Computed values

Formula; Symmetry; Theory; Result
K₂In₂Al₃F₁₃; P1̄; the Bethe-Salpeter equation (on r2SCAN's bands); "S1 exciton binding energy (BSE) 1.047 eV; splitting between the lowest singlet and the lowest bright exciton 0.000 meV; E(first non-dark singlet) − E(S1) 0.000 meV; total oscillator strength density of the lowest-lying bright exciton 3.20 per nm³; oscillator strength f of the lowest-energy bright exciton, maximized over light polarization 9.6 per nm³; exciton singlet–triplet splitting 490.4 meV"
SnBr2; Pnma; the Bethe-Salpeter equation (on r2SCAN's bands); "S1 exciton binding energy (BSE) 0.346 eV; splitting between the lowest singlet and the lowest bright exciton 65 meV; total oscillator strength density of the lowest-lying bright exciton 0.93 per nm³; oscillator strength f of the lowest-energy bright exciton, maximized over light polarization 2.8 per nm³; exciton singlet–triplet splitting 215.0 meV"
RbMgHF₂; P4/mmm; the Bethe-Salpeter equation (on r2SCAN's bands); "S1 exciton binding energy (BSE) 1.580 eV; splitting between the lowest singlet and the lowest bright exciton 0.000 meV; E(first non-dark singlet) − E(S1) 0.000 meV; total oscillator strength density of the lowest-lying bright exciton 6.33 per nm³; oscillator strength f of the lowest-energy bright exciton, maximized over light polarization 19.0 per nm³; exciton singlet–triplet splitting 1163.7 meV"
Na₂CuTaSe₄; P4̄2m; the Bethe-Salpeter equation (on r2SCAN's bands); "S1 exciton binding energy (BSE) 1.286 eV; splitting between the lowest singlet and the lowest bright exciton 308 meV; total oscillator strength density of the lowest-lying bright exciton 0.11 per nm³; oscillator strength f of the lowest-energy bright exciton, maximized over light polarization 0.2 per nm³; exciton singlet–triplet splitting 210.1 meV"
CsAlH4; I41/amd; the Bethe-Salpeter equation (on r2SCAN's bands); "S1 exciton binding energy (BSE) 1.051 eV; splitting between the lowest singlet and the lowest bright exciton 225 meV; E(first non-dark singlet) − E(S1) 225 meV; total oscillator strength density of the lowest-lying bright exciton 1.70 per nm³; oscillator strength f of the lowest-energy bright exciton, maximized over light polarization 2.6 per nm³; exciton singlet–triplet splitting 370.9 meV"
Ca₂O(OH)₂; R3̄m; the Bethe-Salpeter equation (on r2SCAN's bands); "S1 exciton binding energy (BSE) 0.624 eV; splitting between the lowest singlet and the lowest bright exciton 0.000 meV; E(first non-dark singlet) − E(S1) 0.000 meV; total oscillator strength density of the lowest-lying bright exciton 5.10 per nm³; oscillator strength f of the lowest-energy bright exciton, maximized over light polarization 7.6 per nm³; exciton singlet–triplet splitting 117.5 meV"
lunar caustic; R3c; the Bethe-Salpeter equation (on r2SCAN's bands); "S1 exciton binding energy (BSE) 1.500 eV; splitting between the lowest singlet and the lowest bright exciton 474 meV; total oscillator strength density of the lowest-lying bright exciton 0.14 per nm³; exciton singlet–triplet splitting 326.3 meV"
NaAlSiS₄; I4̄; the Bethe-Salpeter equation (on r2SCAN's bands); "S1 exciton binding energy (BSE) 1.042 eV; splitting between the lowest singlet and the lowest bright exciton 0.000 meV; total oscillator strength density of the lowest-lying bright exciton 0.41 per nm³; oscillator strength f of the lowest-energy bright exciton, maximized over light polarization 0.6 per nm³; exciton singlet–triplet splitting 361.8 meV"